Calculated properties

Q: What does r²SCAN give for Ca1 La2 Mg2 (Cmcm)?
A: The Drude plasma frequency is 2.19 eV, the RMS Fermi velocity is 2.41 ×10⁵ m/s, the ρλ is 27.4 ×10⁻¹⁶ Ω m², the minimum plasma frequency is 1.75 eV, the plasma frequency along the direction where it is highest is 2.56 eV and the ρ0λ along the best axis is 21.7 ×10⁻¹⁶ Ω m².

Task: estimate the r²SCAN result for Hf1 Sn1 Ti2 (P4/mmm).
Answer: Drude plasma frequency 2.85 eV, RMS Fermi velocity 2.50 ×10⁵ m/s, ρλ 16.5 ×10⁻¹⁶ Ω m², minimum plasma frequency 2.67 eV, plasma frequency along the direction where it is highest 2.93 eV and ρ0λ along the best axis 15.5 ×10⁻¹⁶ Ω m²

Task: estimate the r²SCAN result for Al1 Rh4 Sc3 (R-3m).
Answer: Drude plasma frequency 2.51 eV, RMS Fermi velocity 4.72 ×10⁵ m/s, ρλ 39.8 ×10⁻¹⁶ Ω m², minimum plasma frequency 2.46 eV, plasma frequency along the direction where it is highest 2.59 eV and ρ0λ along the best axis 38.3 ×10⁻¹⁶ Ω m²

Task: estimate the r²SCAN result for Ir3 Ni3 Ta2 (Pmmm).
Answer: Drude plasma frequency 3.44 eV, RMS Fermi velocity 3.98 ×10⁵ m/s, ρλ 19.7 ×10⁻¹⁶ Ω m², minimum plasma frequency 3.26 eV, plasma frequency along the direction where it is highest 3.55 eV and ρ0λ along the best axis 18.6 ×10⁻¹⁶ Ω m²

Q: What does r²SCAN give for Al12 Mg16 P1 (R3m)?
A: The Drude plasma frequency is 3.21 eV, the RMS Fermi velocity is 4.51 ×10⁵ m/s, the ρλ is 24.3 ×10⁻¹⁶ Ω m², the minimum plasma frequency is 3.06 eV, the plasma frequency along the direction where it is highest is 3.29 eV and the ρ0λ along the best axis is 23.1 ×10⁻¹⁶ Ω m².

Task: estimate the r2SCAN+rVV10 result for La2 P1 Sb1 (P4/mmm).
Answer: Drude plasma frequency 0.56 eV, RMS Fermi velocity 3.36 ×10⁵ m/s, ρλ 564 ×10⁻¹⁶ Ω m², minimum plasma frequency 0.54 eV, plasma frequency along the direction where it is highest 0.58 eV and ρ0λ along the best axis 534 ×10⁻¹⁶ Ω m²

Task: estimate the r²SCAN result for Ca3MgZn (Pm-3m).
Answer: Drude plasma frequency 3.27 eV, RMS Fermi velocity 3.89 ×10⁵ m/s, ρλ 19.6 ×10⁻¹⁶ Ω m² and transport spin polarization -7 %

Q: What does r2SCAN+rVV10 give for In2 La5 Se2 (Cmce)?
A: The Drude plasma frequency is 1.87 eV, the RMS Fermi velocity is 2.20 ×10⁵ m/s, the ρλ is 33.8 ×10⁻¹⁶ Ω m², the minimum plasma frequency is 1.76 eV, the plasma frequency along the direction where it is highest is 2.01 eV and the ρ0λ along the best axis is 29.9 ×10⁻¹⁶ Ω m².

Q: What does r²SCAN give for Ni2 Sc1 Th2 (P4/mbm)?
A: The Drude plasma frequency is 3.45 eV, the RMS Fermi velocity is 3.44 ×10⁵ m/s, the ρλ is 15.4 ×10⁻¹⁶ Ω m², the minimum plasma frequency is 2.99 eV, the plasma frequency along the direction where it is highest is 4.21 eV and the ρ0λ along the best axis is 11.0 ×10⁻¹⁶ Ω m².

Task: estimate the r2SCAN+U result for K4LiPu3O8 (C2/m).
Answer: Drude plasma frequency 0.61 eV, RMS Fermi velocity 1.10 ×10⁵ m/s, ρλ 159 ×10⁻¹⁶ Ω m², minimum plasma frequency 0.04 eV, plasma frequency along the direction where it is highest 1.06 eV and ρ0λ along the best axis 53.7 ×10⁻¹⁶ Ω m²

Q: What does r²SCAN give for Pt1 Sc1 Si3 (Cmmm)?
A: The Drude plasma frequency is 4.08 eV, the RMS Fermi velocity is 6.60 ×10⁵ m/s, the ρλ is 20.7 ×10⁻¹⁶ Ω m², the minimum plasma frequency is 2.48 eV, the plasma frequency along the direction where it is highest is 4.71 eV and the ρ0λ along the best axis is 15.2 ×10⁻¹⁶ Ω m².

Q: What does r²SCAN give for Au4 In1 Zn1 (Imma)?
A: The Drude plasma frequency is 7.45 eV, the RMS Fermi velocity is 11.7 ×10⁵ m/s, the ρλ is 10.7 ×10⁻¹⁶ Ω m², the minimum plasma frequency is 7.03 eV, the plasma frequency along the direction where it is highest is 8.20 eV and the ρ0λ along the best axis is 8.89 ×10⁻¹⁶ Ω m².

Task: estimate the r²SCAN result for Ag2 S6 Se1 V3 (Amm2).
Answer: Drude plasma frequency 0.37 eV, RMS Fermi velocity 1.81 ×10⁵ m/s, ρλ 849 ×10⁻¹⁶ Ω m², minimum plasma frequency 0.21 eV, plasma frequency along the direction where it is highest 0.55 eV and ρ0λ along the best axis 503 ×10⁻¹⁶ Ω m²

Task: estimate the r²SCAN result for Pr2Co15Al2 (R-3m).
Answer: Drude plasma frequency 3.22 eV, RMS Fermi velocity 2.81 ×10⁵ m/s, ρλ 17.9 ×10⁻¹⁶ Ω m², minimum plasma frequency 3.11 eV, plasma frequency along the direction where it is highest 3.43 eV and ρ0λ along the best axis 17.9 ×10⁻¹⁶ Ω m²

Task: estimate the r²SCAN result for Ba2 Ge1 In2 (C2/m).
Answer: Drude plasma frequency 2.33 eV, RMS Fermi velocity 4.20 ×10⁵ m/s, ρλ 40.3 ×10⁻¹⁶ Ω m², minimum plasma frequency 1.42 eV, plasma frequency along the direction where it is highest 3.34 eV and ρ0λ along the best axis 20.9 ×10⁻¹⁶ Ω m²

Task: estimate the r²SCAN result for YScPt4Al2 (P-6m2).
Answer: Drude plasma frequency 4.61 eV, RMS Fermi velocity 5.52 ×10⁵ m/s, ρλ 14.0 ×10⁻¹⁶ Ω m², minimum plasma frequency 3.60 eV, plasma frequency along the direction where it is highest 5.03 eV and ρ0λ along the best axis 12.0 ×10⁻¹⁶ Ω m²